{"formula": "Hf2 N4 Zr1", "sg": "Cmcm", "xc": "r²SCAN", "rms displacement at 298 K (N, a) [Å]": 0.061, "rms displacement at 298 K (N, b) [Å]": 0.063, "rms displacement at 298 K (N, c) [Å]": 0.072}